First-principles data

formula	symmetry	system	expt.	functional	remark	result
SrLaAl3O7	Cmm2	-	-	r2SCAN+U ΔSCF, scaled to measurement	-	estimated lowest 4f→5d absorption energy of Ce³⁺ 3.59 eV
tetragonal Cu$_{4}$La$_{5}$Zn	No. 123	-	-	r2SCAN	-	modulus of elasticity in shear 22.4 GPa; Young's modulus 59.2 GPa; transverse contraction ratio 0.32; theoretical density 6.82 g/cc; bulk modulus B 55.2 GPa; universal anisotropy index (5G_V/G$_{R}$ + K$_{V}$/K$_{R}$ − 6) 0.03
scheelite SrWO4	I41/a	(001) surface	-	HSE06, as a correction to r2SCAN+rVV10	-	surface HSE06 ionization potential 8.34 eV; surface electron affinity (EA) from the HSE06 hybrid functional 2.30 eV
orthorhombic LiO$_{2}$	No. 61	-	-	r2SCAN	-	formation energy from the elements -0.9 eV per atom
monoclinic Ce$_{2}$Cs$_{3}$S$_{6}$Tl	No. 12	-	-	r2SCAN+rVV10	-	V$_{zz}$ at the Tl nucleus 14.2 ×10²¹ V/m²; asymmetry parameter of the electric field gradient at Tl 0.38
cubic SrTiO$_{3}$(110)/rhombohedral SrUO$_{4}$(11$\bar{2}$0) interface	-	-	-	r2SCAN+rVV10	-	ideal work of separation 1.43 J m-2; shortest nearest-neighbor distance across the interface 1.98 angstrom
trigonal CHf$_{2}$N$_{4}$	No. 164	+2% [0001] uniaxial strain	-	vdW-DF-cx	-	strain energy 4.070 meV/atom; σ$_{uniaxial}$ (tensile > 0) 5.405 GPa
CeAu2Cd	Fm-3m	-	-	r2SCAN	-	Cd 4d electron count per atom (filled states) 10; mean energy of the filled cadmium 4d states measured from the Fermi level -9.10 eV
Y5GaSe4	I4/m	-	-	r2SCAN	-	Im ε$_{inter}$ at ħω = 0.5 eV 28; Im ε$_{inter}$ at ħω = 0.75 eV 10; Im ε$_{inter}$ at ħω = 1 eV 6.0; Im ε$_{inter}$ at ħω = 1.25 eV 7.8; Im ε$_{inter}$ at ħω = 1.5 eV 11; Im ε$_{inter}$ at ħω = 2 eV 7.8
tetragonal Ga$_{3}$La$_{2}$Sr	No. 123	-	-	PBEsol	-	bulk modulus K 48 GPa
tetragonal Br$_{2}$Rb$_{2}$S$_{2}$U	No. 139	-	-	r2SCAN+rVV10 shifted to the HSE06 gap	-	n$_{⊥c}$ (λ = 589 nm) 2.14; RI at 589 nm (along c) 1.85
cubic Th(111)/trigonal La$_{2}$O$_{2}$S(0001) interface	-	-	-	r2SCAN+rVV10	this method failed a lab check: work of separation	ideal work of separation 1.18 J m-2
monoclinic CeS$_{6}$Tl$_{3}$Y$_{2}$	No. 12	-	-	r2SCAN+rVV10	-	average electron effective mass 3.10 m₀
monoclinic Al$_{2}$Ba$_{3}$Se$_{6}$(001)	No. 15	terminated by Ba over Se, from the bulk band edges	-	r2SCAN+rVV10	-	surface electron affinity (EA) 2.2 eV
Rb3CeSc2S6	C2/m	-	-	r2SCAN+rVV10	-	site-projected magnetic moment of Ce 0.99 μB
monoclinic AgCaLaSe$_{3}$	No. 11	-	-	r2SCAN+rVV10	-	mean atoms-in-molecules (AIM) basin volume for Ag 19.7 Å3; mean atoms-in-molecules (AIM) basin volume for Ca 14.8 Å3; mean atoms-in-molecules (AIM) basin volume for La 21.5 Å3; mean atoms-in-molecules (AIM) basin volume for Se 34.7 Å3
AlSb	-	temperature: 300, mass of: Al, mass: 9.0	-	Boltzmann equation in r2SCAN+rVV10, with Al's mass set to 9	-	relative coherence contribution to the lattice thermal conductivity at 300 K (BTE, r2SCAN, one element's mass changed) 0.49 %; r2SCAN BTE 4ph share of heat-carrying phonon scattering at T = 300 K with mass substitution on one element 15.0 %; phonon mean free path at 50% cumulative lattice thermal conductivity at 300 K (BTE, r2SCAN, one element's mass changed) 384.8 nm; κ$_{L}$ along a at 300 K (BTE, r2SCAN, one element's mass modified) 64.87 W/(m·K); b-axis lattice thermal conductivity at 300 K (BTE, r2SCAN) with the atomic mass of one element changed 64.87 W/(m·K); κ$_{ph}$ ∥ c (300 K, phonon BTE, DFT-r2SCAN, modified mass for one element) 64.87 W/(m·K)
tetragonal KPuSe$_{4}$	No. 125	-	-	r2SCAN+rVV10	-	electron mass m* in the basal (ab) plane 4.0 m₀
zircon LuO$_{4}$V	-	-	-	r2SCAN	-	relative permittivity ε$_{r}$ (electronic contribution, averaged over directions) 4.143; orientationally averaged refractive index in the long-wavelength limit 2.035; refractive index difference n$_{e}$ − n$_{o}$ 0.179
monoclinic Cl$_{6}$GeMn$_{2}$	No. 12	-	-	PBEsol+DMFT	-	max. long-lived d moment (PM state) 4.870 μB; highest instantaneous on-site magnetic moment of the d electrons 4.883 μB
tetragonal ordered Y$_{2}$Si$_{0.5}$Ge$_{0.5}$S	No. 119	-	-	HSE06	-	calculated energy band gap 0.0 eV
hexagonal EuSiZn	No. 194	-	-	r2SCAN	-	J$_{s}$ 1.24 T; spin polarization at the Fermi level 93 %
hexagonal Ga$_{4}$N$_{4}$OZn	No. 186	-	-	HSE06 with spin-orbit coupling where it matters, at 300 K	-	n-type DOS effective mass m$_{d}$* at the HSE06 level 0.22 m₀
trigonal Ga$_{4}$O$_{7}$Rb$_{2}$	No. 162	-	-	r2SCAN	-	electron density-of-states effective mass 0.30 m₀; N$_{C}$ (300 K) 4.1e+18 cm⁻³; energy offset of the second conduction band from the first 3.22 eV; m$_{h}$* 2.8 m₀; valence band DOS mass 15 m₀; effective density of states in the valence band at 300 K 1.4e+21 cm⁻³
cubic FeRuWZn	No. 216	-	-	r2SCAN	-	plasma frequency ω$_{p}$ 2.21 eV; rms band velocity at the Fermi level 2.10 ×10⁵ m/s; ρ·λ 23.8 ×10⁻¹⁶ Ω m²
trigonal O$_{5}$Rb$_{3}$Ru	No. 152	-	-	r2SCAN	-	V$_{zz}$ at the Ru nucleus -24.2 ×10²¹ V/m²; asymmetry parameter of the electric field gradient at Ru 0.84; absolute value of eQV_zz/h at the ruthenium nucleus 269 MHz; highest pure quadrupole resonance frequency of ruthenium 73.0 MHz
VAsO4	P21/c	-	-	r2SCAN	-	Curie temp. 41 K; mean-field estimate of the ordering temperature 58 K; Weiss temperature 58 K; magnon energy bandwidth 23 meV; magnon stiffness constant D 41 meV Å²; exchange stiffness A 0.47 pJ/m
Ba2Mn2O5	C2	-	-	HSE06	-	net magnetic moment μ 0.0 μB/atom
monoclinic LiN$_{3}$	No. 12	substitutional oxygen on the nitrogen site ($\mathrm{O_{N}}$), crystallographic site 4i, (x, y, z) = (0.38, 0, 0.26)	-	DD-RSH-CAM	-	triple acceptor level (2-/3-) above E$_{v}$ 6.99 eV; triple acceptor level (2-/3-) below E$_{c}$ 0.04 eV
tetragonal Rh$_{8}$Sn	No. 139	-	-	r2SCAN	-	shortest Rh–Rh bond length 2.65 angstrom; d$_{NN}$(Rh–Sn) 2.76 angstrom
monoclinic NiP$_{2}$	No. 15	-	formation enthalpy = -40 kcal/mol (298 K)	MS2	-	formation energy from the elements -0.3 eV per atom
CuZnGaF6	P-31c	-	-	r2SCAN	-	d$_{NN}$(Ga–F) 1.90 angstrom; d$_{NN}$(Zn–F) 2.04 angstrom; d$_{NN}$(Cu–F) 2.25 angstrom